[r²SCAN] GeC [No. 166]: formation energy = 0.51 eV per atom
[GGA-PBEsol] cubic K2SiF6, P = 12 GPa: lowest optical phonon at the zone centre (negative if imaginary) = 155.4 cm⁻¹, mean lattice thermal conductivity at 300 K = 5.400 W/(m K), mean lattice thermal conductivity at 300 K with a single isotope of each element = 5.421 W/(m K)
[r²SCAN] Sr2ScRuO6 [Fm-3m]: density = 5.44 g/cm³, cohesive energy = 5.86 eV/atom
[r2SCAN+rVV10] BaAl2Te4 [No. 97] (remark: without LO-TO splitting): highest zone-center phonon frequency = 353 cm⁻¹